First-principles data

crystal & symmetry & theory & remark & result \\
\hline
Ta$_2$WN$_3$ (tantalum tungsten nitride) & P$\bar{6}$, No. 174 & r2SCAN & - & unit cell volume 67.13 Å³; number of formula units Z 1 \\
Pd5In2Ga & Pbam & r2SCAN & - & volume of the unit cell (Z = 2) 255.8 Å³; volume per atom 15.99 Å³ \\
Sn$_2$Hf$_2$S$_5$O$_3$ & Cm, No. 8 & PBE & - & cell volume V 475.4 Å³; number of atoms in the cell 24 \\
LiScPtSn & F-43m & PET-OMAD-S (machine-learned potential) & - & unit cell volume (Z = 4) 267.6 Å³; volume per atom 16.73 Å³ \\
Sr2Ir & Fm-3m & r²SCAN-L & - & unit cell volume (12 atoms) 381.7 Å³ \\
Ba$_2$CdTe$_3$ (barium cadmium telluride) & Pnma, No. 62 & r2SCAN & - & unit cell volume 919.0 Å³; number of atoms in the cell 24 \\
FeZn & P4/nmm & r2SCAN & - & volume of the conventional unit cell 51.24 Å³; number of formula units Z 2 \\
Cs2LaLuS4 & P-3m1 & r2SCAN & - & unit-cell volume 242.3 Å³; number of atoms in the cell 8; volume per atom 30.29 Å³ \\
K$_4$CuO$_4$ (potassium copper oxide) & I4/m, No. 87 & r²SCAN+rVV10 & - & unit-cell volume (Z = 2) 309.8 Å³; volume per atom 17.21 Å³ \\
Ti5Te4 & I4/m & r2SCAN & doubtful: it relaxed to a cell whose proportions differ from the given one's by over 8% & unit cell volume 480.5 Å³; number of formula units Z 2; volume per atom 26.70 Å³ \\
CuZr2S4 & Fd-3m & r²SCAN+rVV10 & - & unit-cell volume (56 atoms) 1114 Å³ \\
CaAuO2 & C2/m & MACE-MPA-0 (machine-learned potential) & - & unit cell volume 232.6 Å³; number of formula units Z 4 \\
Rh$_2$ZnIn intermetallic & P4/mmm, No. 123 & HSE03 & - & unit cell volume 59.51 Å³; number of formula units Z 1; volume per atom 14.88 Å³ \\
MoNi$_5$ intermetallic & Cmmm, No. 65 & r2SCAN & - & unit cell volume 134.4 Å³; number of formula units Z 2 \\
NbRh & P4/mmm & r²SCAN+rVV10 & - & unit-cell volume (2 atoms) 30.98 Å³ \\
IrPtO$_4$ (iridium platinum oxide) & Cmmm, No. 65 & vdW-DF & - & unit-cell volume 137.6 Å³; number of atoms in the cell 12 \\